DFT results

According to SevenNet-l3i5 (machine-learned potential), Ge2Si (space group Fm-3m) has a unit cell volume (12 atoms) of 236.1 Å³.
According to DFT (PBEsol), ordered W0.5Mo0.5Si2 (space group P2) has a unit cell volume (18 atoms) of 239.6 Å³.
According to DFT (r2SCAN), Mg4Pt5Ga (space group P4/mmm) has a unit cell volume of 153.4 Å³, a number of atoms in the cell of 10 and a volume per atom of 15.34 Å³.
At the r2SCAN+U+rVV10 level, SrTe2 (space group I4/mcm) shows a unit cell volume (Z = 4) of 413.5 Å³ and a volume per atom of 34.46 Å³.